crystal & symmetry & method & result \\
\hline
Ba$_{2}$SrBi$_{2}$ & Cmc2$_{1}$ & r2SCAN+rVV10 & C44 10.9 GPa; C55 17.7 GPa; C66 19.2 GPa \\
C15H14BrNO4 & P1 & r2SCAN+rVV10 & C44 9.8 GPa; C55 7.9 GPa; C66 9.3 GPa; C14 1.6 GPa; C15 -3.1 GPa; C16 0.6 GPa \\
Cu$_{2}$In$_{2}$TeS$_{3}$ & C2 & r2SCAN & C44 35.1 GPa; C55 22.9 GPa; C66 35.6 GPa; C15 -9.7 GPa; C25 0.7 GPa; C35 11.4 GPa \\
NiCo(TeO3)2 & C2 & r2SCAN+U & C44 21.4 GPa; C55 36.3 GPa; C66 27.4 GPa; C15 2.6 GPa; C25 6.8 GPa; C35 5.1 GPa \\
Au2(SeO3)2(SeO4) & Cmc21 & r2SCAN+rVV10 & C44 6.1 GPa; C55 18.7 GPa; C66 9.3 GPa \\
Pd6Zn2Si & P-62m & r2SCAN & C11 209 GPa; C12 169 GPa; C13 146 GPa; C33 164 GPa; C44 64.0 GPa \\
Y2PtAu & Amm2 & r2SCAN & C11 138 GPa; C12 80.9 GPa; C13 97.6 GPa; C22 121 GPa; C23 76.3 GPa; C33 146 GPa \\
C$_{7}$H$_{20}$ClO$_{2}$PSi$_{2}$ & P-1 & r2SCAN+rVV10 & C44 3.3 GPa; C55 3.8 GPa; C66 3.9 GPa; C14 -0.7 GPa; C15 0.6 GPa; C16 0.7 GPa \\